compound  space group  theory  remark  result
PtAu$_{2}$Zn  P4/mmm, no. 123  AM05  -  unit-cell volume 61.93 Å³; number of formula units Z 1; volume per atom 15.48 Å³
IrAl3  Pmm2  r²SCAN+rVV10  -  unit-cell volume (Z = 1) 57.01 Å³
fluorite-type SnO2  Fm-3m  r²SCAN+D3(BJ)  -  unit-cell volume 129.9 Å³; number of atoms in the cell 12
CaIr2Be2  P4/nmm  r²SCAN  -  unit-cell volume (10 atoms) 146.5 Å³
FeB-type HfSi  Pnma, no. 62  PET-OMAD-S (machine-learned potential)  -  unit-cell volume (Z = 4) 133.8 Å³
LaInOSe$_{2}$  P4/nmm, no. 129  MACE-MPA-0 (machine-learned potential)  -  unit-cell volume 232.3 Å³; number of atoms in the cell 10; volume per atom 23.23 Å³
Rb$_{3}$Fe$_{2}$Cl$_{9}$  P-3m1, no. 164  r²SCAN+U  -  unit-cell volume (14 atoms) 369.5 Å³; volume per atom 26.39 Å³
Cd4CoCu3  P4/mmm  LDA  -  unit-cell volume 115.6 Å³; number of atoms in the cell 8; volume per atom 14.44 Å³
CaMgSn2Se4  P2/m  r²SCAN+rVV10  -  unit-cell volume (Z = 1) 203.1 Å³
NbMoSe$_{4}$  P-6m2, no. 187  PBE+D3(BJ)  -  unit-cell volume (6 atoms) 122.4 Å³; volume per atom 20.40 Å³
Ir1 Ni2 Pd1 Si2  P4mm  vdW-DF-cx  -  unit-cell volume 74.83 Å³; number of atoms in the cell 6
Rh$_{2}$CoAl$_{3}$  P4/mmm, no. 123  GGA-PBEsol  -  unit-cell volume 75.22 Å³; number of formula units Z 1; volume per atom 12.54 Å³
Ga$_{4}$AlP$_{3}$Sb$_{2}$  Imm2, no. 44  PET-MAD-S 1.6 (machine-learned potential)  -  unit-cell volume 470.1 Å³; number of atoms in the cell 20; volume per atom 23.50 Å³
MgTi2C  R-3m  HSE  -  unit-cell volume (hexagonal axes) 181.7 Å³; number of atoms in the cell 12
KSeO$_{2}$H  P2$_{1}$/m, no. 11  LDA  -  unit-cell volume 150.3 Å³; number of formula units Z 2
KBi$_{3}$O$_{3}$SIF  P2$_{1}$/m, no. 11  r²SCAN+rVV10  -  unit-cell volume 408.6 Å³; number of formula units Z 2
Zn$_{3}$SiAs$_{4}$  Pmna, no. 53  r²SCAN+rVV10  -  unit-cell volume (Z = 4) 685.4 Å³
ZnCdHg2Te4  P-42m  Stillinger-Weber (force field)  -  unit-cell volume 259.0 Å³; number of formula units Z 1; volume per atom 32.38 Å³
PdAl$_{2}$  Fm-3m, no. 225  LDA  -  unit-cell volume (Z = 4) 200.2 Å³; volume per atom 16.68 Å³
Ag$_{6}$InAu  P4/mmm, no. 123  GGA-PBEsol  -  unit-cell volume (8 atoms) 137.7 Å³
MoCu$_{3}$RuNi$_{3}$  Cm, no. 8  r²SCAN  -  unit-cell volume 383.6 Å³; number of formula units Z 4; volume per atom 11.99 Å³
Y$_{2}$NiPdGe  Imm2, no. 44  r²SCAN  -  unit-cell volume (Z = 2) 193.4 Å³; volume per atom 19.34 Å³
KNaSrSn  F-43m, no. 216  PET-MAD-S 1.6 (machine-learned potential)  -  unit-cell volume (Z = 4) 528.2 Å³
BaMnAs$_{2}$O$_{8}$  C2/m, no. 12  SevenNet-0 (machine-learned potential)  not the ground state  unit-cell volume (24 atoms) 357.4 Å³
LaNi$_{2}$Sb$_{2}$  P4/nmm, no. 129  r²SCAN  -  unit-cell volume 202.4 Å³; number of atoms in the cell 10
GaAlPSb  R3m  PET-OMat-S (machine-learned potential)  -  unit-cell volume (hexagonal axes) 606.6 Å³; number of atoms in the cell 24; volume per atom 25.27 Å³
HfPdAl$_{2}$  P4/mmm, no. 123  rev-vdW-DF2  -  unit-cell volume 66.19 Å³; number of formula units Z 1
CaAc$_{2}$HfS$_{6}$  P2$_{1}$/c, no. 14  r²SCAN  -  unit-cell volume 507.4 Å³; number of atoms in the cell 20; volume per atom 25.37 Å³
Ni$_{5}$Cu$_{3}$In$_{4}$  P3m1, no. 156  GGA-PBEsol  -  unit-cell volume 164.6 Å³; number of formula units Z 1
C$_{10}$H$_{14}$MgN$_{4}$O$_{8}$  P-1, no. 2  SevenNet-l3i5+D3(BJ) (machine-learned potential)  -  unit-cell volume 338.2 Å³; number of atoms in the cell 37
Cu6Pd3Te5  I4/mmm  vdW-DF-cx  -  unit-cell volume (Z = 2) 516.6 Å³; volume per atom 18.45 Å³
Br1 Fe1 Mo1 O4  Imm2  r²SCAN+U  -  unit-cell volume (14 atoms) 262.1 Å³